First-principles data

## Ba2YNpO6 (space group C2/m)
r2SCAN+U results
sizes of spin moments (with spin-orbit coupling, Np): 1.72 μB

## CaAlO(BO3) (space group Ccc2), at T = 600 K
r²SCAN results
lattice thermal conductivity: 2.2 W/(m K)
isotopically pure lattice thermal conductivity: 2.2 W/(m K)
lattice thermal conductivity in 100 nm grains: 1.9 W/(m K)
lattice thermal diffusivity: 0.79 mm²/s
isochoric heat capacity: 2.73 MJ/(m³ K)
heat capacity weighted anharmonic linewidth percent of frequency: 4.6

## YbGa4Ge2 (space group I4cm)
r²SCAN results
unscreened plasma energy of free electrons: 4.15 eV
least unscreened plasma energy over polarisations: 2.41 eV
lowest plasmon: 14.38 eV
plasmonic quality −ε1/ε2 at 633 nm: 0.06
sunlight absorbed by an opaque piece: 35 %
daylight through a 10 nm film: 15 %

## Ba3Pd (space group Pnma)
r²SCAN results
mean Bader basin volume (Ba): 46.0 Å³
mean Bader basin volume (Pd): 47.3 Å³

## Cu2HgSiSe3S (space group Cm), Al at the Si position (AlSi), in the growth limit that most favours this defect
r2SCAN with HSE06 band edges results
formation energy with Fermi level in mid gap: 0.54 eV

## zinc selenide (110)/ceria(110)
r2SCAN+rVV10 results
work of separation: 1.11 J/m²
shortest distance across: 1.96 Å
interface dipole: 2.37 eV

## Rb3Au3Sb2 (space group R-3m), temperature: 300, mass of: Rb, mass: 21.0
Boltzmann equation in the hybrid HSE06, with Rb's mass set to 21 results
mean width of the phonons, as a share of their frequency, at 300 K by the Boltzmann equation in HSE06, with one element's mass changed: 22.71 %

## stibnite Sb2S3 (space group Pnma), N at the S position (NS), Wyckoff position 4c at (0.38, 0.25, 0.56), growth conditions giving the defect its lowest formation energy
r2SCAN+rVV10 with HSE06 band edges results
formation energy with Fermi level at valence band top (charge +3): 1.42 eV
formation energy with Fermi level at valence band top (charge +2): 1.79 eV
formation energy with Fermi level at valence band top (charge -1): 3.22 eV

## Cd2SiAs4 (space group Pnma)
r²SCAN results
calculated band gap: 0.5 eV

## TiFe4Co4ZnGa2 (space group I-4m2)
r²SCAN results
density: 8.21 g/cm³
energy above competing phases: 144 meV/atom
cohesive energy: 4.26 eV/atom
states at Fermi level: 0.71 per eV per atom

## NH4PdCl3 (space group P-4m2)
r²SCAN results
energy above hull: 12 meV/atom
cohesive energy: 3.13 eV/atom
density: 3.15 g/cm³

## HfVO4 (space group P2/c)
r2SCAN+U results
mean on site force constant (Hf): 313 N/m
mean on site force constant (V): 400 N/m
mean on site force constant (O): 239 N/m

## Co3PdSb8 (space group P2/m)
r²SCAN results
permittivity at 633 nm (ε1): 14
permittivity at 633 nm (ε2): 24

## Ba2ZrTiN4 (space group P4mm)
HSE06 + SOC results
undoped conductivity over relaxation time (a, 900 K): 0.00017 ×10¹⁸ per Ω m s

## SbTe2 (space group P-3m1), (20-21) face
r2SCAN+rVV10 results
surface energy: 0.3 J/m2

## BaSrNF (space group R3m)
r²SCAN results
powder d: 43.1 pm/V
largest d with pump and harmonic polarised alike: 65.2 pm/V
Miller ratio: 0.765 pm/V

## Ti3N (space group P6322)
PET-OMat-S (machine-learned potential) results
volume: 14 Å³/atom

## MgTaIr2 (space group Pmmm)
r²SCAN results
states at Fermi level with spin-orbit coupling: 0.48 per eV per atom
cohesive energy with spin-orbit coupling: 6.12 eV/atom

## hexagonal boron nitride (0001)/molybdenum(111)
r2SCAN+rVV10 results
remark: an idealized interface; this method failed its lab check
inverse interface capacitance with frozen ions: -0.4 m²/F
added equivalent oxide thickness with frozen ions: -0.1 Å

## Y3MgCu2AgIn2 (space group Amm2)
r²SCAN results
volume: 22 Å³/atom

## Rb3Ce2AcSe6 (space group C2/m)
r2SCAN+rVV10 results
sizes of spin moments (with spin-orbit coupling, Ce): 1.01 μB

## MnGaAlSe4 (space group I-4), at T = 300 K
r2SCAN+rVV10 results
lattice thermal conductivity (a): 5.9 W/(m K)
lattice thermal conductivity (b): 5.9 W/(m K)
lattice thermal conductivity (c): 7.8 W/(m K)

## NiCo2Al3 (space group I4/mmm)
DFT-LDA results
remark: doubtful
formation energy: -0.7 eV/atom

## Sc2SbSe (space group Pnma), (1 0 1) face, outermost layer Se, subsurface Sc
r²SCAN results
outer atoms move out from slab middle (Se): 0.07 Å

## Ni2BiS (space group Pmma)
r2SCAN+rVV10 results
plasma frequency: 3.31 eV
rms Fermi velocity: 3.69 ×10⁵ m/s
resistivity times mean free path: 18.7 ×10⁻¹⁶ Ω m²
lowest plasma frequency: 2.05 eV
highest plasma frequency: 4.67 eV
resistivity times mean free path along best axis: 9.95 ×10⁻¹⁶ Ω m²

## Bi2ZnPdO6 (space group R3)
r²SCAN results
formation energy: -1.1 eV/atom

## Mn2MoN (space group P-6m2)
DFT-LDA results
density of states within about 0.2 eV of the Fermi level: 1.023 states/eV per atom
mean Fermi velocity: 2.125 10⁵ m/s
spin polarisation near the Fermi level: -3.82 %
largest spin moment on one atom: 0.170 μB

## indium monosulfide (010)/cubic carbon(111) interface
r2SCAN+rVV10 with HSE06 band edges results
valence offset (film less substrate): 0.61 eV
conduction offset (film less substrate): -2.81 eV

## WMnPt4 (space group P4/mmm)
r²SCAN results
electrons per atom (filled shells, W 5d): 4.9
band centre from the Fermi level (filled shells, W 5d): -3.48 eV
electrons per atom (filled shells, Mn 3d): 5.5
band centre from the Fermi level (filled shells, Mn 3d): -3.16 eV
electrons per atom (filled shells, Pt 5d): 9.0
band centre from the Fermi level (filled shells, Pt 5d): -3.68 eV

## La2HfIn9 (space group P4/mmm)
r²SCAN results
volume: 25 Å³/atom

## Bi2TeSe2 (space group R3m), at T = 300 K
r2SCAN+rVV10 results
median speed (heat carriers along the best direction): 1.1 km/s
median lifetime (heat carriers along the best direction): 21 ps

## AgCuNpCl6 (space group P-31c)
r2SCAN+U+rVV10 results
calculated band gap: 0.9 eV